First-principles data

In2Ag4Cl5Br [P3m1] was studied in PBE, where its unit-cell volume (12 atoms) equals 389.4 Å³.

Within PET-OMat-S (machine-learned potential), WMo2Ni [I4/mmm] is found to have a unit cell volume of 117.8 Å³ and a number of formula units Z of 2.

Within WC, In2GaAl2P5 [#8] is found to have a unit cell volume (20 atoms) of 452.1 Å³.

Nb2Ni3P4 [#11] was studied in r2SCAN+rVV10, where its unit cell volume equals 986.4 Å³ and its number of formula units Z equals 8.

Within PBE, BaNiO3-type barium titanium sulfide is found to have a unit cell volume of 232.7 Å³ and a number of atoms in the cell of 10.

Within r2SCAN+rVV10, Pb2SnNb3O9 [P-3m1] is found to have a conventional cell volume of 198.3 Å³ and a number of atoms in the cell of 15.

Sc2Ag2Cu2InSn [P-4m2] was studied in PET-MAD-S 1.6 (machine-learned potential), where its cell volume V (Z = 1) equals 142.0 Å³.

Within MACE-MPA-0 (machine-learned potential), MnFe2Ni3 [#10] is found to have a volume of the conventional unit cell (6 atoms) of 69.27 Å³.

Within WC, Ba2PbF6 [Immm] is found to have a volume of the unit cell of 337.6 Å³ and a number of formula units Z of 2.

Within HSEsol, Mg7Be15In2Te24 [P1] is found to have a unit cell volume of 1235 Å³ and a number of atoms in the cell of 48.

MoO2Se [#123] was studied in PBE, where its volume of the unit cell equals 72.91 Å³ and its number of formula units Z equals 1.

germylrubidium [#11] was studied in r2SCAN, where its conventional cell volume (10 atoms) equals 189.0 Å³.

La5AuTe4 [#87] was studied in r2SCAN+rVV10, where its conventional cell volume (20 atoms) equals 661.0 Å³ and its volume per atom equals 33.05 Å³.

Within r2SCAN, Mg2AgGa9 [#123] is found to have a unit cell volume (Z = 1) of 212.9 Å³.

Within PET-OMAD-S (machine-learned potential), copper diselenide [#205] is found to have a unit-cell volume of 220.2 Å³ and a number of formula units Z of 4.

Within r2SCAN+rVV10, ordered Cd0.2Zn0.8Cl2 [#166] is found to have a cell volume V (hexagonal axes, 45 atoms) of 974.2 Å³ and a volume per atom of 21.65 Å³.

GaBN2 [Aem2] was studied in r2SCAN+rVV10, where its cell volume V (16 atoms) equals 170.3 Å³ and its volume per atom equals 10.65 Å³.

Y3GaTe2 [#71] was studied in r2SCAN, where its volume of the unit cell (Z = 2) equals 341.2 Å³.

Ti2Sn [#194] was studied in r2SCAN+rVV10, where its cell volume V (Z = 2) equals 108.1 Å³ and its volume per atom equals 18.02 Å³.

Within r2SCAN, Li9Ti20N30 [C2] is found to have a unit cell volume (118 atoms) of 1123 Å³ and a volume per atom of 9.520 Å³.

Within PET-OMATPES (a learned potential that was trained on r2SCAN), at its own relaxed structure and not DFT's, zinc-blende ZnS [#216] is found to have a conventional cell volume (Z = 4) of 156.6 Å³ and a volume per atom of 19.57 Å³.

Within r2SCAN+rVV10, C16H10F2O3 [#2] is found to have a unit cell volume of 573.5 Å³, a number of atoms in the cell of 62 and a volume per atom of 9.250 Å³.

ZrPtH [#129] was studied in r2SCAN, where its cell volume V equals 79.98 Å³, its number of formula units Z equals 2 and its volume per atom equals 13.33 Å³.

Within MACE-MPA-0 (machine-learned potential), Mg2Hg2Se3Te [#6] is found to have a unit cell volume of 244.8 Å³ and a number of formula units Z of 1.